{"compound": "K2AgCaBr5", "space_group": "Cmc2_1", "method": "r2SCAN+rVV10", "remark": "without LO-TO splitting", "highest Γ-point phonon frequency [cm⁻¹]": 224}
{"compound": "LaZrCo2Si2", "space_group": "P-3m1", "method": "MACE-MPA-0 (machine-learned potential)", "remark": "without LO-TO splitting", "highest Γ-point phonon frequency [cm⁻¹]": 317}
{"compound": "Ca2NbPt3Ge4", "space_group": "P-4m2", "method": "r²SCAN", "DOS at EF with SOC [per eV per atom]": 0.39}
{"compound": "Bi2SeSI2", "space_group": "Pm", "method": "r2SCAN+rVV10 shifted to the HSE06 gap", "n(0)": 2.91, "electronic dielectric constant": 8.46, "589 nm refractive index": 3.35, "double refraction at long wavelengths": 0.243, "birefringence Δn at 589 nm": 0.397, "photon energy hν at the 1 per micron onset of direct absorption [eV]": 2.37}
{"compound": "Co2SiGe", "space_group": "Cm", "system": "-0.8% uniaxial strain along [001]", "method": "GGA-PBEsol", "calculated Eg [eV]": 0.00}
{"compound": "K2EuNb5O15", "space_group": "Pbam", "method": "r²SCAN", "magnetization [T]": 0.23}
{"compound": "BaZn2P2", "space_group": "Pnma", "method": "r²SCAN", "E(VB) − E(VB−1) [eV]": 0.04}
{"compound": "Ge3Sn2Se2Te3", "space_group": "C2/m", "method": "HSE06", "calculated Eg [eV]": 0.00}
{"compound": "Be3HgS3Se", "space_group": "P3m1", "method": "MGGAC", "calculated Eg^dir [eV]": 2.025}
{"compound": "Ir4Ga3Al", "space_group": "P4/mmm", "method": "r²SCAN", "resistivity × MFP, worst axis [×10⁻¹⁶ Ω m²]": 23.7}
{"compound": "CsK2BP2", "space_group": "C2/c", "method": "r2SCAN+rVV10", "principal EFG component Vzz at the Cs site [×10²¹ V/m²]": 6.29, "Cs quadrupolar asymmetry parameter ηQ": 0.83, "magnitude of the Cs quadrupole coupling constant [MHz]": 0.522, "highest pure quadrupole resonance frequency of cesium [MHz]": 0.104, "principal EFG component Vzz at the K site [×10²¹ V/m²]": -1.85, "K quadrupolar asymmetry parameter ηQ": 0.80}
{"compound": "TiNi3Au2", "space_group": "Cmmm", "method": "GGA-PBEsol", "lowest optical phonon frequency at Γ (imaginary shown as negative) [cm⁻¹]": 89.14}
{"compound": "BaScF6", "space_group": "R-3m", "method": "r²SCAN", "width of the hyperbolic region [eV]": 1.00, "interband ε2 averaged over 800–2500 nm": 1.4}
{"compound": "Y2HfInN", "space_group": "P4/mmm", "method": "r²SCAN", "ΔEf [eV per atom]": -1.01}
{"compound": "Zn4GeTe5", "space_group": "P3m1", "method": "r²SCAN", "ion-clamped dielectric constant (r²SCAN)": 10.29}
{"compound": "In2SnPb", "space_group": "I-4m2", "system": "uniaxially strained by +2% along [010], zero transverse strain", "method": "SOGGA", "density of states within about 0.2 eV of the Fermi energy [states/eV per atom]": 0.530, "E_strained − E_unstrained [meV per atom]": 2.049, "σ (uniaxial, tension positive) [GPa]": 1.191}
{"compound": "YCdIO6", "space_group": "P-31c", "method": "r²SCAN", "O 2p electron count per atom (filled states)": 5.0, "centroid of the occupied O 2p PDOS (E_VBM = 0) [eV]": -2.15}
{"compound": "Mg2ScTi3S8", "space_group": "R-3m", "method": "HSE03", "density of states within about 0.4 eV of the Fermi energy [states/eV per atom]": 0.443}
{"compound": "Mn2TiSi", "space_group": "P4/mmm", "system": "(100)-oriented surface", "method": "r²SCAN", "surface energy γ [J/m²]": 1.95}
{"compound": "Sr2TmRuO6", "space_group": "P21/c", "method": "HSE06", "remark": "4f levels left out", "calculated min. direct gap [eV]": 2.50}
{"compound": "CsCl-type CsBr", "space_group": "Pm-3m", "system": "electrons", "method": "r2SCAN + spin-orbit coupling", "Seebeck coefficient α for a doping density of 1e+18/cm³ at 600 K [μV/K]": -600, "Seebeck coefficient α for a doping density of 1e+19/cm³ at 600 K [μV/K]": -403, "Seebeck coefficient α for a doping density of 1e+20/cm³ at 600 K [μV/K]": -212, "Seebeck coefficient α for a doping density of 1e+21/cm³ at 600 K [μV/K]": -69}
{"compound": "KUBS4", "space_group": "P2_1/m", "method": "r²SCAN", "S 3p electron count per atom (filled states)": 4.5, "centroid of the occupied S 3p PDOS (E_VBM = 0) [eV]": -2.86}
{"compound": "PuTiF6", "space_group": "P-1", "method": "r2SCAN+U", "calculated Eg [eV]": 1.68}
{"compound": "Ti4In2CN", "space_group": "P-3m1", "system": "(10-10)-oriented surface", "method": "GGA-PBEsol", "work function Φ [eV]": 4.01}
{"compound": "LaPdCuAl5", "space_group": "Imm2", "method": "r²SCAN", "plasma energy ħω_p [eV]": 4.5, "rms Fermi velocity √⟨v_F²⟩ [×10⁶ m/s]": 0.66, "density of states at the Fermi level for both spins [per eV per atom]": 0.32, "dimensionless electron–phonon coupling (EPC) strength λ": 0.36, "electron-phonon coupling parameter for transport": 0.36, "phonon energy at which the cumulative transport electron-phonon coupling reaches half its total [meV]": 17}
{"compound": "ZnInGaO4", "space_group": "R3m", "system": "temperature: 300, mass of: In, mass: 230.0", "method": "Boltzmann equation in r2SCAN, with In's mass set to 230", "relative coherence contribution to the lattice thermal conductivity at 300 K (BTE, r2SCAN, one element's mass changed) [%]": 1.15, "r2SCAN BTE 4ph share of heat-carrying phonon scattering at T = 300 K with mass substitution on one element [%]": 5.9, "mean free path Λ50 at which the normalized cumulative κ_lat reaches 0.5 (r²SCAN BTE, one element's mass modified, T = 300 K) [nm]": 143.1, "κL along a at 300 K (BTE, r2SCAN, one element's mass modified) [W m-1 K-1]": 21.44, "κL along b at 300 K (r2SCAN, phonon BTE, modified mass for one element) [W m-1 K-1]": 21.44, "c-axis lattice thermal conductivity at 300 K from the Boltzmann transport equation in r2SCAN with the atomic mass of one element altered [W m-1 K-1]": 15.68}
{"compound": "BeHgSi2P4", "space_group": "I-4", "method": "PET-MAD-S 1.6 (machine-learned potential)", "mean atomic volume [Å^3/atom]": 18.9}
{"compound": "Ba2Bi2O2Te3", "space_group": "C2/m", "system": "temperature: 300 K", "method": "r2SCAN+rVV10", "ω at 50% κph accumulation (100 nm grains) [cm⁻¹]": 47, "ω at 90% κph accumulation (100 nm grains) [cm⁻¹]": 282}
{"compound": "C18H28CoN14O2S2", "space_group": "P-1", "method": "r2SCAN+rVV10", "magnetic moment per atom [μB/atom]": 0.05}
{"compound": "NaSrHoBr6", "space_group": "P-31c", "method": "r2SCAN+rVV10", "remark": "4f levels left out", "calculated min. direct gap [eV]": 4.77}
{"compound": "CsIrNbO6", "space_group": "Imma", "method": "r²SCAN", "energy above the ground-state hull [meV per atom]": 19, "E_coh per atom [eV per atom]": 5.32, "ρ_calc [g/cc]": 6.14, "formation enthalpy with spin-orbit coupling [eV per atom]": -1.855}
{"compound": "NiIr3Sb12", "space_group": "R-3", "method": "r2SCAN+rVV10", "Drude plasma energy ħΩ_p [eV]": 1.82, "RMS Fermi velocity [×10⁵ m/s]": 3.40, "product of electrical resistivity ρ and carrier mean free path λ [×10⁻¹⁶ Ω m²]": 53.3, "lowest plasma frequency ωp [eV]": 1.53, "maximum plasma frequency [eV]": 1.96, "resistivity × MFP along the best axis [×10⁻¹⁶ Ω m²]": 46.8}